Calculated properties

* Ti3MoIr2 (space group Cmmm), +0.5% biaxial strain in the (001) plane: HISS computed bandgap 0.00 eV
* tetragonal magnesium indium carbide Mg6In2C (space group P4/mmm, no. 123): GGA-PBEsol computed bandgap 0.00 eV